Computed values

Task: estimate the r2SCAN+U shifted to the HSE06 gap result for MnIn2TeO8 [Cmmm, #65].
Answer: calculated onset above band gap 0.23 eV, onset of direct absorption at 10 per μm 3.53 eV, direct absorption at 589 nm 0.00 per μm and efficiency of an ideal solar cell 0.5 μm thick by direct absorption 6.5 %

Task: estimate the PBEsol result for LiMg6N4 [P-43m, #215].
Answer: formation energy -0.40 eV per atom

Task: estimate the PBEsol+U result for Mg2ZnCu2O5 [Imm2, #44].
Answer: net magnetic moment 0.20 μB per atom

Task: estimate the HSE06 result for Co(Cu) in SrCu2GeSe4 [Ama2, #40].
Answer: transition level above valence band (+1/0) 0.84 eV and transition level below conduction band (+1/0) 0.86 eV

Q: What does r2SCAN give for La2B3Cl [P-6m2]?
A: The resistivity times mean free path along worst axis is 49.1 ×10⁻¹⁶ Ω m².

Task: estimate the r2SCAN result for AgIn2 [Cmmm, #65].
Answer: unscreened plasma energy of free electrons 8.37 eV, least unscreened plasma energy over polarisations 7.56 eV, lowest plasmon 11.05 eV, plasmonic quality −ε1/ε2 at 633 nm 1.3, sunlight absorbed by an opaque piece 17 % and daylight through a 10 nm film 17 %

Q: What does r2SCAN give for LaErS3 [P21/m, #11] (remark: 4f levels left out)?
A: The energy above hull is 0.0 meV/atom and the density is 5.68 g/cm³.

Q: What does r2SCAN give for Be2Mg2Se3Te [R3m, #160] (+2% axial strain along [1-100] at fixed cross-section) (remark: without LO-TO splitting)?
A: The highest zone-center phonon frequency is 545 cm⁻¹.

Q: What does r2SCAN give for ordered PdIn0.75Ga0.25 [R3, #146]?
A: The reflectance (450 nm) is 52 %, the reflectance (550 nm) is 62 %, the reflectance (633 nm) is 64 % and the reflectance (650 nm) is 64 %.

Task: estimate the r2SCAN result for Mn3Pd3Pt2 [Cmmm].
Answer: mean Bader charge (Mn) 0.95 e, mean Bader charge (Pd) -0.36 e and mean Bader charge (Pt) -0.88 e

Task: estimate the r2SCAN+U+rVV10 result for Rb2VIBr5 [Imm2].
Answer: electron density of states mass 1.1 m_e, effective density of conduction states at 300 K 3e+19 per cm³, distance to the next conduction band of its spin 0.22 eV, distance to the conduction bottom of the other spin 1.00 eV, hole mass 1.2 m_e and hole density of states mass 1.5 m_e

Task: estimate the r2SCAN result for Sn2Te2SeS [Pm].
Answer: density of states within about 0.2 eV of the Fermi level 0.195 states/eV per atom

Task: estimate the r2SCAN+rVV10 result for a-C-B-Si (35 at.% B and 8 at.% Si, balance C, ρ = 2.946 g/cm³) (remark: a learned potential made the glass; the glass is under strong stress; this method failed its lab check; its conductivities tend to be low).
Answer: Allen-Feldman thermal conductivity (600 K) 2.45 W/(m K)

Q: What does r2SCAN+U give for ScCrO4 [C2221]?
A: The mean electron effective mass is 2.60 electron masses.

Task: estimate the r2SCAN result for Ho4HgS2 [Cmcm, #63].
Answer: formation energy -1.52 eV per atom

Q: What does r2SCAN give for Ba2SiTe4 [P21, #4]?
A: The volume is 38.4 Å³ per atom.